Rb₂SrMgBi₂ [P4̄m2] was studied in GGA-PBEsol, where its volume of the conventional unit cell (6 atoms) equals 241.8 Å³. MgLaNi₂Ga₂ [P3̄m1] was studied in r²SCAN, where its volume of the conventional unit cell (6 atoms) equals 107.8 Å³ and its volume per atom equals 17.96 Å³. Within r²SCAN, MgCu₄Zn₃ [P4/mmm] is found to have a volume of the conventional unit cell of 104.1 Å³ and a number of formula units Z of 1. Within r²SCAN, Na₂Hg₃F₁₂ [P1̄] is found to have a volume of the conventional unit cell of 254.5 Å³ and a number of atoms in the cell of 17. TlGeBr₂Cl [Cm] was studied in PBE0, where its volume of the conventional unit cell equals 374.8 Å³ and its number of atoms in the cell equals 10. Within r²SCAN, TaNbN [P31m] is found to have a volume of the conventional unit cell (Z = 3) of 120.4 Å³. Within PBE+D4, ordered CdSe₀.₂₅S₀.₇₅ [P4̄3m] is found to have a volume of the conventional unit cell of 211.1 Å³ and a number of atoms in the cell of 8. NaHgSe [C2/m] was studied in GGA-PBEsol (remark: doubtful: it relaxed to a cell whose proportions differ from the given one's by over 8%), where its volume of the conventional unit cell equals 329.5 Å³, its number of formula units Z equals 4 and its volume per atom equals 27.46 Å³. La₄Zr₃O₁₂ [R3̄] was studied in GGA-PBEsol, where its volume of the conventional unit cell (hexagonal axes) equals 770.2 Å³ and its number of atoms in the cell equals 57. Within optB88-vdW, V₆As₅P [P6̄2m] is found to have a volume of the conventional unit cell (Z = 1) of 183.8 Å³. Gd2SbO2 [I4/mmm] was studied in MACE-MPA-0 (machine-learned potential), where its volume of the conventional unit cell equals 204.1 Å³ and its number of formula units Z equals 2. Within r²SCAN, CeOSe [F4̄3m] is found to have a volume of the conventional unit cell (Z = 4) of 248.9 Å³ and a volume per atom of 20.74 Å³. Within r²SCAN, WMn₄ [I4/m] is found to have a volume of the conventional unit cell of 122.0 Å³ and a number of atoms in the cell of 10. Na2S [Pnma] was studied in r²SCAN+rVV10, where its volume of the conventional unit cell (Z = 4) equals 249.7 Å³. Within r²SCAN+rVV10, Ba₄AsSeI₂ [P2/m] is found to have a volume of the conventional unit cell (Z = 1) of 317.4 Å³ and a volume per atom of 39.68 Å³. Within GGA-PBEsol, Sr2CuSb [I4/mmm] is found to have a volume of the conventional unit cell (8 atoms) of 231.2 Å³.